When a cobalt-for-bismuth substitution (Co_Bi) in BaBiSbO6 (No. 163) is calculated with r2SCAN with HSE06 band edges (remark: further charges may be stable), the zero phonon line (electron capture at charge +1) is 2.21 eV, the relaxation energy (electron capture at charge +1) is 0.65 eV, the mean phonon energy (electron capture at charge +1) is 55 meV, the lower bound on the Huang Rhys factor (electron capture at charge +1) is 11.9, the classical barrier to nonradiative capture (electron capture at charge +1) is 0.93 eV and the emission peak if radiative (electron capture at charge +1) is 1.56 eV.

When Fe on Hf's site in HfZrO4 (Cmmm) is calculated with r2SCAN with HSE06 band edges, the zero phonon line (hole capture at charge -2) is 3.35 eV, the relaxation energy (hole capture at charge -2) is 0.87 eV, the mean phonon energy (hole capture at charge -2) is 69 meV, the lower bound on the Huang Rhys factor (hole capture at charge -2) is 12.5 and the emission peak if radiative (hole capture at charge -2) is 2.49 eV.

We ran r2SCAN with HSE06 band edges on a chlorine-for-oxygen substitution (Cl_O) in Rb2WO4 (No. 12) (Wyckoff 8j, x = 0.14, y = 0.27, z = 0.08) (remark: further charges may be stable) and found that its zero phonon line (hole capture at charge 0) is 4.14 eV, its relaxation energy (hole capture at charge 0) is 1.49 eV, its mean phonon energy (hole capture at charge 0) is 48 meV, its lower bound on the Huang Rhys factor (hole capture at charge 0) is 31.2, its classical barrier to nonradiative capture (hole capture at charge 0) is 1.17 eV and its emission peak if radiative (hole capture at charge 0) is 2.65 eV.

When a titanium-site vacancy (V_Ti) in Ba4TiSb4 (No. 137) is calculated with r2SCAN+rVV10 with HSE06 band edges (remark: further charges may be stable), the zero phonon line (hole capture at charge -2) is 0.56 eV, the relaxation energy (hole capture at charge -2) is 0.29 eV, the mean phonon energy (hole capture at charge -2) is 7 meV, the lower bound on the Huang Rhys factor (hole capture at charge -2) is 39.3 and the classical barrier to nonradiative capture (hole capture at charge -2) is 0.06 eV.

We ran r2SCAN+rVV10 with HSE06 band edges on hydrogen in an interstitial position (H_i) in WS2 (No. 187) and found that its zero phonon line (hole capture at charge 0) is 1.08 eV, its relaxation energy (hole capture at charge 0) is 0.67 eV, its mean phonon energy (hole capture at charge 0) is 55 meV, its lower bound on the Huang Rhys factor (hole capture at charge 0) is 12.2 and its classical barrier to nonradiative capture (hole capture at charge 0) is 0.06 eV.

When N on S's site in wurtzite-stannite Cu2ZnGeS4 (Pmn21) (site 2a at 0 0.68 0.36) is calculated with r2SCAN with HSE06 band edges (remark: further charges may be stable), the zero phonon line (electron capture at charge 0) is 1.23 eV, the relaxation energy (electron capture at charge 0) is 0.16 eV, the mean phonon energy (electron capture at charge 0) is 37 meV, the lower bound on the Huang Rhys factor (electron capture at charge 0) is 4.2, the classical barrier to nonradiative capture (electron capture at charge 0) is 1.84 eV and the emission peak if radiative (electron capture at charge 0) is 1.08 eV.

We ran DD-RSH-CAM on ruthenium in an interstitial position (Ru_i) in m-ZrO2 (remark: further charges may be stable) and found that its zero phonon line (hole capture at charge +1) is 3.49 eV, its relaxation energy (hole capture at charge +1) is 1.57 eV, its mean phonon energy (hole capture at charge +1) is 45 meV, its classical barrier to nonradiative capture (hole capture at charge +1) is 0.58 eV, its emission peak if radiative (hole capture at charge +1) is 1.92 eV and its emission width at 300 K (hole capture at charge +1) is 0.75 eV.

When O vacancy in ferroelectric LiTaO3 (R3c) is calculated with HSE06 (remark: further charges may be stable), the zero phonon line (hole capture at charge +1) is 4.34 eV, the relaxation energy (hole capture at charge +1) is 1.22 eV, the mean phonon energy (hole capture at charge +1) is 59 meV, the lower bound on the Huang Rhys factor (hole capture at charge +1) is 20.5, the classical barrier to nonradiative capture (hole capture at charge +1) is 2.01 eV and the emission peak if radiative (hole capture at charge +1) is 3.13 eV.